Within r2SCAN+U, MgVO2 in C2/m is found to have an energy of formation of -2.55 eV/atom.
Sr5Sn2 in Ibam was studied in r2SCAN meta-GGA, where its energy of formation equals -0.56 eV/atom.
tetragonal SnRh2Ti in I4/mmm was studied in vdW-DF3-opt2 (remark: doubtful: it includes the strain energy of another functional's geometry), where its energy of formation equals -0.72 eV/atom.
Within r2SCAN+rVV10, monoclinic Au3Cs8Cl4 in C2/m is found to have an energy of formation of -1.30 eV/atom.
Within DFT (PBEsol), Pb4GeSi7 in P3m1 is found to have an energy of formation of 0.33 eV/atom.
Within HSE06 hybrid DFT, tetragonal ScAgF4 in P4/mmm is found to have an energy of formation of -3.08 eV/atom.
Within BLYP, ZrZn3 in P63/mmc (remark: doubtful: it includes the strain energy of another functional's geometry) is found to have an energy of formation of -0.29 eV/atom.
Within r2SCAN meta-GGA, monoclinic Cd6SeSTe4 in C2 is found to have an energy of formation of -0.52 eV/atom.